Simulation summary

r²SCAN gives a neutral hafnium vacancy (V_Hf) in HfBa3F10 (space group #63) (Hf-rich chemical potentials) a ΔEf of 22.1 eV.

PET-OMat-S+D3(BJ) (machine-learned potential) predicts that a neutral S interstitial in In7GaSe6S2 (space group P3m1) (48-atom cell, from the pure elements) has a ΔEf of 0.8 eV.

HSE predicts that neutral interstitial magnesium (Mg_i) in Zn3Cd2Mg2S7 (space group #1) (28-site supercell, all Δμ = 0 relative to the elemental phases) has a ΔEf of 1.8 eV.

r²SCAN predicts that a neutral phosphorus vacancy (V_P) in BiMg2O6P (space group #63) (P-rich chemical potentials) has a ΔEf of 13.6 eV.

GGA-PBEsol gives a neutral Al-on-In antisite (site 2 of 4) in In2Al2N3As (space group Pm) (32-atom cell, from the pure elements) a ΔEf of -2.1 eV.

LDA predicts that a neutral S interstitial in HfTiS4 (space group P21/m) (36-atom cell, from the pure elements) (remark: doubtful: it includes the strain energy of another functional's geometry) has a ΔEf of 0.3 eV.

r²SCAN+D3(BJ) predicts that a neutral hydrogen vacancy (V_H) (1-fold site) in AlK2H5 (space group #123) (32-site supercell, all Δμ = 0 relative to the elemental phases) has a ΔEf of 1.4 eV.

r²SCAN predicts that a neutral sulfur vacancy (V_S) in B3 MgS (S-rich chemical potentials) has a ΔEf of 4.8 eV.

r²SCAN gives a neutral germanium vacancy (V_Ge) in GaBaGe (space group #194) (Ge-rich chemical potentials) (remark: Another defect let the crystal relax to a form that is 3 meV per atom lower, so the crystal may be unstable, though in a metal so small a gain may come from the sampling of k-points) a ΔEf of 1.8 eV.

r²SCAN+rVV10 gives a neutral carbon interstitial defect (C_i) in Ni2RhTa (space group #38) (32-site supercell, all Δμ = 0 relative to the elemental phases) a ΔEf of 1.6 eV.

r²SCAN+SOC gives a neutral nitrogen vacancy (V_N) (site 3 of 5) in W5Ta3C3N5 (space group #6) (32-site supercell, all Δμ = 0 relative to the elemental phases) a ΔEf of 1.8 eV.

r²SCAN gives a neutral antimony vacancy (V_Sb) in a sheet of MnSbTe (36-site supercell, all Δμ = 0 relative to the elemental phases) a ΔEf of 0.0 eV.